Simulation summary

r2SCAN predicts that Zn₂GaAl₃ [P6₃/mmc] has an elastic constant (C11) of 126 GPa, an elastic constant (C12) of 57.1 GPa, an elastic constant (C13) of 71.8 GPa, an elastic constant (C33) of 111 GPa and an elastic constant (C44) of 43.0 GPa. r2SCAN gives Mg₂Te₂O₇ [Cm] (evaluated at temperature T = 600 K) a lattice thermal conductivity of 2.0 W/(m K), an isotopically pure lattice thermal conductivity of 2.0 W/(m K), a lattice thermal conductivity in 100 nm grains of 1.8 W/(m K), a lattice thermal diffusivity of 0.71 mm²/s, an isochoric heat capacity of 2.87 MJ/(m³ K) and a heat capacity weighted anharmonic linewidth percent of frequency of 6.2. Experimentally, ZrSiO4 (I41/amd) has an electronic permittivity of 3.84 (zircon, above 10^12 Hz). BLYP gives zircon-type ZrSiO₄ an electronic permittivity of 4.11. r2SCAN predicts that α-ThSi2-type lanthanum disilicide has a reflectance (450 nm) of 45 %, a reflectance (550 nm) of 52 %, a reflectance (633 nm) of 55 % and a reflectance (650 nm) of 56 %. In the lab, MgAg (Pm-3m) shows a C44 of 48 GPa (B2, single crystal, 298 K). r²SCAN+D3 predicts that CsCl-type MgAg has an elastic constant C33 of 97.0 GPa, an elastic constant C44 of 59.6 GPa and an elastic constant C66 of 59.6 GPa. In the lab, Pb2Nb2O3(SeO3)4 (monoclinic) shows a band gap of 3.15 eV. G0W0 from HSE06 gives Pb2Nb2O3(SeO3)4 [C2/c] (on the r2SCAN structure) a calculated band gap of 4.93 eV. r²SCAN+U gives Cr₅O₂(PO₄)₂ [P-1] an elastic constant (C24) of 37.5 GPa, an elastic constant (C25) of -16.5 GPa, an elastic constant (C26) of 60.5 GPa, an elastic constant (C34) of 22.5 GPa, an elastic constant (C35) of -53.4 GPa and an elastic constant (C36) of 4.7 GPa. r²SCAN+U predicts that K₂PuI₄Cl₂ [C2/m] has an electrons per atom (filled shells, K 3p) of 6.0, a band centre from the valence band top (filled shells, K 3p) of -13.15 eV, an electrons per atom (filled shells, Pu 6d) of 2.4, an electrons per atom (filled shells, Pu 5f) of 5.0, a band centre from the valence band top (filled shells, Pu 5f) of -2.10 eV and an electrons per atom (filled shells, I 5p) of 5.3. r2SCAN gives olivine lithium tetrabromozincate an electronic permittivity by r2SCAN of 2.97. r²SCAN+rVV10 gives La₆Bi₃As₂Te [C2/m] a mean Bader charge (La) of 1.58 e, a mean Bader charge (Bi) of -1.55 e, a mean Bader charge (As) of -1.76 e and a mean Bader charge (Te) of -1.35 e. r²SCAN + spin-orbit coupling predicts that hole carriers in Sr₂CaO₃ [Fddd] has a Seebeck coefficient at 600 K (doping 1e+18 per cm³) of 808 μV/K, a Seebeck coefficient at 600 K (doping 1e+19 per cm³) of 610 μV/K, a Seebeck coefficient at 600 K (doping 1e+20 per cm³) of 413 μV/K and a Seebeck coefficient at 600 K (doping 1e+21 per cm³) of 225 μV/K. r2SCAN predicts that the (001) facet of Ca₃Ag₃Al [C2/m] (terminated by CaAg over Ca) has an outer atoms move out from slab middle (Ca) of -0.13 Å and an outer atoms move out from slab middle (Ag) of -0.11 Å. rev-vdW-DF2 gives MoGe₃S₄Se₄ [P3m1] a volume of 20.9 Å³/atom. r²SCAN with HSE06 band edges predicts that the Yᵢ defect in Y₃CuO₆ [P-1] (remark: further charges may be stable) has a unpaired electrons (charge +3) of 0.00, a unpaired electrons (charge +2) of 1 and a unpaired electrons (charge +1) of 0.00. r2SCAN predicts that Zr₄PtCu [Cmmm] has a resistivity times mean free path along worst axis of 17.3 ×10⁻¹⁶ Ω m². r2SCAN gives nickel dissolved at low concentration in ThAuSi [P-6m2] (remark: it replaces Au) a heat of solution at saturation of 0.17 eV and a change of volume of -7.4 Å³ per solute atom. r2SCAN gives KNaCuF₆ [P312] a formation energy of -2.13 eV/atom. HSE06 + spin-orbit coupling predicts that InGa₄Sb₅ [R3m] has a undoped conductivity over relaxation time (a, 300 K) of 0.0067 ×10¹⁸ per Ω m s, a undoped conductivity over relaxation time (a, 600 K) of 0.18 ×10¹⁸ per Ω m s, a undoped conductivity over relaxation time (a, 900 K) of 0.75 ×10¹⁸ per Ω m s, a undoped conductivity over relaxation time (c, 300 K) of 0.0049 ×10¹⁸ per Ω m s, a undoped conductivity over relaxation time (c, 600 K) of 0.12 ×10¹⁸ per Ω m s and a undoped conductivity over relaxation time (c, 900 K) of 0.37 ×10¹⁸ per Ω m s. r2SCAN gives Ca₃YCo₈P₈ [P4/mmm] an electrons per atom (filled shells, Y 4d) of 2.3, an electrons per atom (filled shells, Co 3d) of 8.0, a band centre from the Fermi level (filled shells, Co 3d) of -2.24 eV, an electrons per atom (filled shells, P 3p) of 3.9 and a band centre from the Fermi level (filled shells, P 3p) of -4.92 eV. r²SCAN+rVV10 gives the (110) surface of PdAg2S [Cmcm] a surface energy of 0.84 J/m2. r2SCAN gives Zr₂Ni₂In [P4₂/mnm] an absorption of a small sphere in water (400 to 700 nm) of 13 μm²/μm³ and an absorption of a small sphere in water (700 to 1350 nm) of 4.9 μm²/μm³. r2SCAN gives Zr₅Ru [C2/m] a plasma frequency of 3.93 eV, a rms Fermi velocity of 3.26 ×10⁵ m/s, a resistivity times mean free path of 11.2 ×10⁻¹⁶ Ω m², a lowest plasma frequency of 3.22 eV, a highest plasma frequency of 4.85 eV and a resistivity times mean free path along best axis of 7.54 ×10⁻¹⁶ Ω m². r2SCAN gives Tl₂Zr₃OF₁₂ [R-3m] (evaluated at temperature T = 300 K) a lattice thermal conductivity of 0.84 W/(m K), an isotopically pure lattice thermal conductivity of 0.84 W/(m K), a lattice thermal conductivity in 100 nm grains of 0.81 W/(m K), a lattice thermal diffusivity of 0.34 mm²/s, an isochoric heat capacity of 2.45 MJ/(m³ K) and a heat capacity weighted anharmonic linewidth percent of frequency of 4.1. r2SCAN predicts that B20 rhenium monosilicide has a plasma frequency of 3.65 eV, a rms Fermi velocity of 3.34 ×10⁵ m/s and a resistivity times mean free path of 13.2 ×10⁻¹⁶ Ω m².